Within DFT-r2SCAN, tetragonal intermetallic TaPd7 in I4/mmm, #139 is found to have a unit cell volume (16 atoms) of 241.4 Å³.
Within DFT-r2SCAN, tetragonal barium copper silver germanide (Ba3Cu2Ag4Ge6) in I4/mmm, #139 is found to have a cell volume of 657.9 Å³ and a number of atoms in the cell of 30.
tetragonal K2CdGeSe4 in I-4, #82 was studied in DFT-PBEsol, where its conventional cell volume equals 479.2 Å³ and its number of formula units Z equals 2.
Within DFT-r2SCAN, LiCu3HfS4 in P-43m is found to have a unit cell volume (9 atoms) of 173.5 Å³ and a volume per atom of 19.28 Å³.
orthorhombic lanthanum ruthenium rhodium boride (LaRuRhB2) in F222, #22 was studied in DFT-r2SCAN, where its unit cell volume equals 605.2 Å³ and its number of atoms in the cell equals 40.
cubic nickel mercury germanide (Ni2HgGe) in Fm-3m, #225 was studied in MACE-MPA-0 (machine-learned potential), where its cell volume equals 232.3 Å³, its number of atoms in the cell equals 16 and its volume per atom equals 14.52 Å³.
monoclinic PbMgZn2Se2Te2 in Cm, #8 was studied in DFT-PBEsol, where its unit-cell volume equals 423.8 Å³ and its number of atoms in the cell equals 16.
Within DFT-PBEsol, tetragonal intermetallic Ba2AuAl7 in P-4m2, #115 is found to have a unit cell volume (10 atoms) of 225.5 Å³.
orthorhombic CsH2I in Pmmn, #59 was studied in PBEsol+D3(BJ), where its unit cell volume (8 atoms) equals 218.8 Å³.
Within DFT-PBE, rhombohedral platinum gold indium germanide (PtAuIn2Ge2) in R-3m, #166 (remark: doubtful) is found to have a cell volume (hexagonal axes) of 398.4 Å³ and a number of atoms in the cell of 18.
Fr2NaAlF6 in R-3m was studied in DFT-r2SCAN, where its cell volume V (hexagonal axes) equals 1027 Å³, its number of formula units Z equals 6 and its volume per atom equals 17.12 Å³.
NbPd in Pmma was studied in DFT (LDA), where its cell volume (4 atoms) equals 61.88 Å³.